DFT results

When W2SiB2 (space group Pmmn) is calculated with r2SCAN, the formation energy is -0.21 eV per atom. We ran r2SCAN on PdPtAu6 (space group P4/mmm) and found that its formation energy is -0.03 eV per atom. When IrRu3 (space group Pmmm) is calculated with HSE06, the formation energy is 0.05 eV per atom. We ran r2SCAN on Pt2ZnIn2 (space group P-3m1) and found that its formation energy is -0.59 eV per atom. When KAuCdSe2 (space group P2/c) is calculated with PET-MAD-S 1.6 (machine-learned potential), the formation energy is -0.82 eV per atom. We ran r2SCAN on Ti6Al2O (space group P-3m1) and found that its formation energy is -0.92 eV per atom. We ran HSE06 on indium antimonate (InSbO4) (space group I-4) and found that its formation energy is -1.25 eV per atom. We ran r2SCAN on NbNiSn (space group P63/mmc) and found that its formation energy is -0.17 eV per atom.